First-principles data

YPt₂ (111) grown on Tl (0001)
functional: r2SCAN+rVV10
ideal work of separation: 1.93 J m⁻²
minimum distance across the interface d_min: 2.77 Å
contact potential difference: 1.28 eV

Ta (110) on an anti-rutile-structured Ti₂N (111) substrate
functional: r2SCAN+rVV10
ideal work of separation: 4.06 J m⁻²
work of adhesion (limited to the metal's work of cohesion): 4.06 J m⁻²
contact angle (CA): 65 deg
vertical distance across the interface: 1.16 Å

P-3m1 ZrSe2(0001) on R-3m CaGa2As2(10-14)
functional: r2SCAN+rVV10
ideal work of separation: 0.548 J m⁻²
minimum distance across the interface d_min: 2.75 Å
dipole-induced potential shift at the interface: 1.45 eV

Li₃NbO₄ (100) grown on CaS (100)
functional: r2SCAN+rVV10
ideal work of separation: 0.57 J m⁻²
minimum distance across the interface d_min: 2.48 Å
dipole-induced potential shift at the interface: -0.35 eV

P42/mbc SeO2(100) on Pnma SrCO3(100)
functional: r2SCAN+rVV10
ideal work of separation: 0.67 J m⁻²
minimum distance across the interface d_min: 2.49 Å
dipole-induced potential shift at the interface: 0.72 eV

LiPb (011̄2) grown on Mo₅Si₃ (110)
functional: r2SCAN+rVV10
ideal work of separation: 2.09 J m⁻²
minimum distance across the interface d_min: 2.81 Å
contact potential difference: -0.849 eV

CaMoO₄ (001) grown on t-ZrO₂ (001)
functional: r2SCAN+rVV10
ideal work of separation: 2.08 J m⁻²
minimum distance across the interface d_min: 2.36 Å
dipole-induced potential shift at the interface: -0.71 eV

Tl(0001) on MgO(110) (rock salt structure)
functional: r2SCAN+rVV10
remark: this method failed a lab check: a work of adhesion's change between two substrates
ideal work of separation: 0.90 J m⁻²
work of adhesion (limited to the metal's work of cohesion): 0.90 J m⁻²
contact angle (CA): 22 deg

Dy (0001) grown on Y₂C (0001)
functional: r2SCAN+rVV10
ideal work of separation: 2.15 J m⁻²
minimum distance across the interface d_min: 3.83 Å
contact potential difference: -0.661 eV

Mg₂NF (001) grown on RuP₂ (101)
functional: r2SCAN+rVV10
ideal work of separation: 1.50 J m⁻²
minimum distance across the interface d_min: 1.91 Å
dipole-induced potential shift at the interface: -2.66 eV

MnPt (101) grown on LaRh₂ (111)
functional: r2SCAN+rVV10
ideal work of separation: 2.96 J m⁻²
minimum distance across the interface d_min: 2.66 Å
contact potential difference: 2.04 eV

F-43m SiGe(110) on Fm-3m CaF2(110)
functional: r2SCAN+rVV10
ideal work of separation: 0.821 J m⁻²
minimum distance across the interface d_min: 1.79 Å
dipole-induced potential shift at the interface: 3.73 eV

TiSb₂ (110) grown on NiAl (110)
functional: r2SCAN+rVV10
ideal work of separation: 2.07 J m⁻²
minimum distance across the interface d_min: 2.40 Å
contact potential difference: -0.293 eV

Ta₂N (101̄0) grown on AlGaN₂ (100) [wurtzite (11-20)]
functional: r2SCAN+rVV10
remark: this method failed a lab check: work of separation
ideal work of separation: 3.75 J m⁻²

SrGa₄ (112) grown on PtSn (101̄1)
functional: r2SCAN+rVV10
ideal work of separation: 2.16 J m⁻²
minimum distance across the interface d_min: 2.36 Å
contact potential difference: -1.08 eV

Mg₃NF₃ (100) grown on PbS (100)
functional: r2SCAN+rVV10
ideal work of separation: 0.978 J m⁻²
minimum distance across the interface d_min: 2.57 Å
dipole-induced potential shift at the interface: -0.115 eV

NaF (100) grown on MgS (100)
functional: r2SCAN+rVV10
ideal work of separation: 0.318 J m⁻²
minimum distance across the interface d_min: 2.08 Å
dipole-induced potential shift at the interface: -2.17 eV

LaZn (111) grown on Ni₂In₃ (101̄0)
functional: r2SCAN+rVV10
ideal work of separation: 2.63 J m⁻²
minimum distance across the interface d_min: 2.40 Å
contact potential difference: -0.687 eV

Al (100) grown on YP (100)
functional: r2SCAN+rVV10
ideal work of separation: 1.29 J m⁻²
minimum distance across the interface d_min: 2.43 Å
contact potential difference: 0.295 eV

Ir (111) grown on W₅Si₃ (101)
functional: r2SCAN+rVV10
ideal work of separation: 5.47 J m⁻²
minimum distance across the interface d_min: 2.41 Å
contact potential difference: 0.830 eV

Fd-3m LiZn(111) on P63/mmc Ti3Al(0001)
functional: r2SCAN+rVV10
ideal work of separation: 2.17 J m⁻²
minimum distance across the interface d_min: 2.55 Å
contact potential difference: -1.39 eV

Ca (111) grown on Nb₅Se₄ (110), lattice match 2
functional: r2SCAN+rVV10
ideal work of separation: 1.42 J m⁻²
minimum distance across the interface d_min: 2.76 Å
contact potential difference: -0.725 eV

SmSI (0001) grown on rhombohedral Al₂O₃ (0001)
functional: r2SCAN+rVV10
ideal work of separation: 0.353 J m⁻²
minimum distance across the interface d_min: 2.99 Å
dipole-induced potential shift at the interface: -1.27 eV

Cr₂AlC (101̄0) grown on RbTmO₂ (101̄4)
functional: r2SCAN+rVV10
remark: this method failed a lab check: work of separation
ideal work of separation: 0.879 J m⁻²

YPt₂ (110) grown on rhombohedral LaAlO₃ (101̄4)
functional: r2SCAN+rVV10
remark: this method failed a lab check: work of separation
ideal work of separation: 2.03 J m⁻²

Ir (111) on a Sn-terminated orthorhombic perovskite-structured SrSnO₃ (010) substrate
functional: r2SCAN+rVV10
remark: this method failed a lab check: a work of adhesion's change between two substrates
ideal work of separation: 2.13 J m⁻²
work of adhesion (limited to the metal's work of cohesion): 2.13 J m⁻²
contact angle (CA): 106 deg

Sn (100) on a cubic perovskite-structured SrMoO₃ (110) substrate
functional: r2SCAN+rVV10
ideal work of separation: 1.06 J m⁻²
work of adhesion (limited to the metal's work of cohesion): 1.06 J m⁻²
contact angle (CA): 38 deg
vertical distance across the interface: 2.18 Å

NiAl(110) on VC(001) (rock salt structure)
functional: r2SCAN+rVV10
ideal work of separation: 2.14 J m⁻²
work of adhesion (limited to the metal's work of cohesion): 2.14 J m⁻²
contact angle (CA): 86.1 deg
vertical distance across the interface: 1.85 Å

P-31m SrSb2O6(10-11) on R-3m NaHoS2(0001)
functional: r2SCAN+rVV10
ideal work of separation: 0.57 J m⁻²
minimum distance across the interface d_min: 2.20 Å
dipole-induced potential shift at the interface: 2.31 eV

Mo (110) on a rock salt-structured LiF (001) substrate
functional: r2SCAN+rVV10
remark: this method failed a lab check: a work of adhesion's change between two substrates
ideal work of separation: 0.360 J m⁻²
work of adhesion (limited to the metal's work of cohesion): 0.361 J m⁻²
contact angle (CA): 153 deg

YbHg (111) grown on Ru (0001)
functional: r2SCAN+rVV10
ideal work of separation: 2.65 J m⁻²
minimum distance across the interface d_min: 2.77 Å
contact potential difference: -1.72 eV

Ba₃SnO (100) grown on Y₃Ge₅ (001)
functional: r2SCAN+rVV10
ideal work of separation: 1.35 J m⁻²
minimum distance across the interface d_min: 3.16 Å
contact potential difference: -1.79 eV